| Compound | Space group | System | Method | Result |
|---|---|---|---|---|
| Ca2ZnSb2 | C2/m | -1% biaxial strain in the (010) plane | DFT-r2SCAN | longest Zn–neighbour distance in the first coordination sphere 3.115 Å; strain component in the direction normal to (010) 0.583 % |
| MgCd2Zn2O5 | #1 | -2% biaxial strain parallel to (001) | DFT-r2SCAN | longest Zn–neighbour distance in the first coordination sphere 2.001 Å; strain component in the direction normal to (001) 3.346 % |